DFT results

formula; symmetry; case; method; direction-averaged κ_L (20 nm grains, 300 K, HSE06 phonon BTE, one element's mass modified) [W/m·K]
SnAl₂ZnN₄; I4̄; temperature: 300, grain: 20, mass of: Al, mass: 69.7; Boltzmann equation in the hybrid HSE06, with Al's mass set to 69.7; 8.57